formula; space group; theory; result
tetragonal In2Ga2PSb3; P4mm, No. 99; GGA-PBEsol; unit-cell volume (8 atoms) 198.5 Å³
BaPb4S5; R-3m; r²SCAN+rVV10; "cell volume V (hexagonal axes) 823.5 Å³; number of atoms in the cell 30; volume per atom 27.45 Å³"
Rb2GdIrO6; Fm-3m; r²SCAN; "unit cell volume 588.4 Å³; number of atoms in the cell 40; volume per atom 14.71 Å³"
rhombohedral GaAlNP; R3m, No. 160; HSE; volume of the conventional unit cell (hexagonal axes, 12 atoms) 185.5 Å³
triclinic V2O3F3; P1, No. 1; r²SCAN+U; unit-cell volume (8 atoms) 99.76 Å³
triclinic C2H4FNO; P-1, No. 2; DFT-LDA; "volume of the conventional unit cell 137.9 Å³; number of formula units Z 2; volume per atom 7.658 Å³"
tetragonal MgBePb2As4; I-4, No. 82; DFT-LDA; volume of the conventional unit cell (Z = 2) 400.3 Å³
orthorhombic TiRhSi; Pnma, No. 62; TM; "cell volume (Z = 4) 170.7 Å³; volume per atom 14.22 Å³"
hexagonal Al3BC; P63/mmc, No. 194; r²SCAN+rVV10; volume of the conventional unit cell (Z = 2) 120.4 Å³
rhombohedral Mg2Zn3S3Te2; R3m, No. 160; HSE; "unit cell volume (hexagonal axes) 739.4 Å³; number of atoms in the cell 30"
C4H20Cl6Ir2O6; P-1; rVV10; "unit-cell volume 421.5 Å³; number of atoms in the cell 38"
Cs3CrO4; C2; r²SCAN+U; conventional cell volume (16 atoms) 378.9 Å³
zavaritskite (bismuth oxyfluoride); P4/nmm, No. 129; optB86b-vdW; "unit-cell volume 87.66 Å³; number of atoms in the cell 6"
orthorhombic W6B; Cmcm, No. 63; r²SCAN; "cell volume V 2005 Å³; number of atoms in the cell 140; volume per atom 14.32 Å³"
rhombohedral InAl4Sb3As2; R3m, No. 160; HSE; "cell volume (hexagonal axes) 835.3 Å³; number of formula units Z 3"
orthorhombic Hf2ZrSiO8; Pmm2, No. 25; WC; conventional cell volume (Z = 1) 126.4 Å³
NbMoTi2O8; C222; r²SCAN; unit cell volume (24 atoms) 295.7 Å³
tetragonal TaV4W5; P4/mmm, No. 123; r²SCAN; unit cell volume (10 atoms) 149.1 Å³
orthorhombic Sr2NbO3N; Cmc21, No. 36; HSE; unit-cell volume (Z = 4) 413.6 Å³
cubic TiRuRhIn; F-43m, No. 216; SevenNet-0 (machine-learned potential); "conventional cell volume 252.8 Å³; number of formula units Z 4; volume per atom 15.80 Å³"
tetragonal Al2InGa; P4/mmm, No. 123; SG4; "cell volume V 75.12 Å³; number of formula units Z 1"
cubic Li2CdIn; F-43m, No. 216; DFT-LDA; cell volume V (Z = 4) 281.3 Å³
monoclinic TlCeO(PO4); C2/c, No. 15; r²SCAN; "unit cell volume 514.6 Å³; number of atoms in the cell 32"
tetragonal ScTa28Sb4Se4; P-42m, No. 111; r²SCAN; "unit cell volume 733.7 Å³; number of formula units Z 1"